Simulation summary

Task: estimate the r2SCAN meta-GGA result for Ni2Pt3Ru (Cmmm).
Answer: N(E_F) 1.07 per eV per atom